Simulation summary

We ran r2SCAN meta-GGA on Si(001)/NiSi(001) heterointerface with Ga atoms occupying Si sites (0.56×10¹⁴ atoms/cm²) (remark: the contact is strongly strained; an idealized interface; this method failed its lab check) and found that its segregation energy (from the interior of Si) is -1.05 eV and its segregation energy (from the interior of NiSi) is -0.35 eV.
We ran HSE06 hybrid DFT on Ge_Si at the PtSi(110)/Si(111) interface (1.3×10¹⁴ atoms/cm²) (remark: an idealized interface; the same calculation in r2SCAN failed its lab check) and found that its segregation energy (from the interior of Si) is -0.07 eV, its segregation energy (from the interior of PtSi) is -0.46 eV, its partition energy (inside PtSi less inside Si) is 0.38 eV and its shift of the electron barrier (doped less clean) is -0.01 eV.